composition, source, Sommerfeld coefficient [mJ/(mol K²)]
"U(In0.4Sn0.6)3 (Pm-3m, Cu3Au type, approximate value, composition approximate)", experimental, 500
Pu, experimental, 15.9
"ZrZn2 (amorphous, as-sputtered, pressed pellet, non-magnetic)", experimental, 6
CeIrSi3, experimental, 105
V, experimental, 9.8
"CeFe2Al9.8Si0.2 (polycrystal, low-temperature C/T, at about 2 K)", experimental, 110
LaCu6, experimental, 7.7
LaRhSi3 (normal state), experimental, 6.05
NbC (nearly stoichiometric composition), experimental, 2.84
CeRuSi, experimental, 219.9
"Ba4Ir3O10 (insulator, linear term from 0.2 to 2.5 K)", experimental, 17
"CeRu2Si2 (I4/mmm, ThCr2Si2 type, approximate, low temperature)", experimental, 350